Computed values

| crystal | space group | theory | resistivity at 300 K of a square wire 8 nm wide in r2SCAN [μΩ cm] |
|---|---|---|---|
| BeNi2Si | Fm-3m, no. 225 | r²SCAN | 17.5 |